DFT results

We ran MACE-MPA-0 (machine-learned potential) on GdNiIn4Ge2 (space group R-3m) and found that its B0 is 62 GPa.